According to DFT-r2SCAN, Co$_{4}$Pt$_{5}$ (I4/mmm, no. 139) has a compression modulus of 242 GPa.

According to r²SCAN+rVV10, C$_{3}$H$_{8}$NaO$_{6}$P (P2$_{1}$/c, no. 14) has a compression modulus of 23 GPa.

According to PET-MAD-S 1.6 (machine-learned potential), In3GaAlN5 (R3m) has a compression modulus of 156 GPa.

At the rVV10 level, rutile cobalt fluoride shows a compression modulus of 111 GPa. Experiment gives CoF2 (P42/mnm) a bulk modulus of 102 GPa.